Calculated properties

Formula	Symmetry	Case	Theory	Remark	Result
Rb-Tl-Bi compound Rb2TlBi	#11	at T = 300 K	r2SCAN+rVV10	-	phonon thermal conductivity 0.58 W/mK; isotopically pure lattice thermal conductivity 0.58 W/mK; lattice thermal conductivity at a grain size of 100 nm 0.44 W/mK; thermal diffusivity α (lattice only) 0.63 mm²/s; isochoric volumetric heat capacity 0.92 MJ/(m³ K); heat-capacity-weighted mean anharmonic linewidth relative to frequency (%) 4.6
Mo1 Se6 Te2 W3	#187	at T = 300 K	r2SCAN+rVV10	-	κ_L,a 44 W/mK; κ_L,b 44 W/mK; κ_ph ∥ c 0.83 W/mK
vanadium oxide (VO)	#59	at T = 300 K	r2SCAN+U	-	phonon thermal conductivity 63 W/mK; isotopically pure lattice thermal conductivity 63 W/mK; lattice thermal conductivity at a grain size of 100 nm 32 W/mK; thermal diffusivity α (lattice only) 19 mm²/s; isochoric volumetric heat capacity 3.26 MJ/(m³ K); heat-capacity-weighted mean anharmonic linewidth relative to frequency (%) 0.54
Mg1 O6 Sn1 Te1	#150	at T = 600 K	r2SCAN	-	κ_L,a 4.2 W/mK; κ_L,b 4.2 W/mK; κ_ph ∥ c 3.8 W/mK
nickel platinum hafnium oxide (NiPtHfO6)	#102	at T = 300 K	r2SCAN+U	-	phonon thermal conductivity 6.8 W/mK; isotopically pure lattice thermal conductivity 6.8 W/mK; lattice thermal conductivity at a grain size of 100 nm 4.3 W/mK; thermal diffusivity α (lattice only) 2.4 mm²/s; isochoric volumetric heat capacity 2.82 MJ/(m³ K); heat-capacity-weighted mean anharmonic linewidth relative to frequency (%) 1.4
Sb4 Te3	#166	at T = 300 K	r2SCAN+rVV10	metallic, and in good metals electrons carry most of the heat; the lattice part leaves out scattering by electrons, so may be too high	κ_L,a 2.1 W/mK; κ_L,b 2.1 W/mK; κ_ph ∥ c 0.61 W/mK
Ba-Ca-Sn compound BaCaSn	#129	at T = 600 K	r2SCAN	-	phonon thermal conductivity 1.0 W/mK; isotopically pure lattice thermal conductivity 1.0 W/mK; lattice thermal conductivity at a grain size of 100 nm 0.85 W/mK; thermal diffusivity α (lattice only) 0.96 mm²/s; isochoric volumetric heat capacity 1.06 MJ/(m³ K); heat-capacity-weighted mean anharmonic linewidth relative to frequency (%) 4.3
NbO2	P-1	at 600 K	r2SCAN	metallic, and in good metals electrons carry most of the heat; the lattice part leaves out scattering by electrons, so may be too high	phonon thermal conductivity 3.7 W/mK; isotopically pure lattice thermal conductivity 3.7 W/mK; lattice thermal conductivity at a grain size of 100 nm 3.0 W/mK; thermal diffusivity α (lattice only) 1.2 mm²/s; isochoric volumetric heat capacity 3.01 MJ/(m³ K); heat-capacity-weighted mean anharmonic linewidth relative to frequency (%) 4.4